Computed values

compound	space group	functional	onset of direct absorption at 1 per μm [eV]	calculated onset above band gap [eV]	onset of direct absorption at 10 per μm [eV]	direct absorption at 589 nm [per μm]	efficiency of an ideal solar cell 0.5 μm thick by direct absorption [%]
Rb₄H₂IBr	P2/m, no. 10	r2SCAN+rVV10 shifted to the HSE06 gap	4.56	0.25	4.81	0.00	0.0